Calculated properties

| Compound | Symmetry | Method | Result |
|---|---|---|---|
| L21 Co$_{2}$TaAl | - | r2SCAN+rVV10 | cell volume V 206.1 Å³; number of formula units Z 4 |
| PtRhTe$_{3}$ | R$\bar{3}$m, #166 | r2SCAN+rVV10 | unit cell volume (hexagonal axes, 30 atoms) 706.8 Å³; volume per atom 23.56 Å³ |
| antifluorite dilithium selenide | Fm$\bar{3}$m, #225 | PBE | volume of the unit cell 218.3 Å³; number of atoms in the cell 12; volume per atom 18.20 Å³ |
| AlSb | F-43m | PBEsol | cell volume 234.7 Å³; number of formula units Z 4 |
| Ca2Pd2Ga | Fdd2 | PET-OMat-S (machine-learned potential) | cell volume (40 atoms) 885.9 Å³; volume per atom 22.15 Å³ |
| germanium(IV) oxide (GeO$_{2}$) | C2/m, #12 | r2SCAN+rVV10 | volume of the conventional unit cell (Z = 6) 174.3 Å³ |
| MnGaAl | P4/nmm, #129 | r2SCAN | cell volume V 89.34 Å³; number of formula units Z 2 |
| B2 YAg | - | PBEsol | cell volume (2 atoms) 45.98 Å³ |